Computed values

Compound	Space group	Method	Bulk modulus K [GPa]
Mg₂HgS₃	Fdd2, no. 43	DFT (LDA)	63
Ca₂Ni₁₆Zn	R3m, no. 160	DFT-r2SCAN	151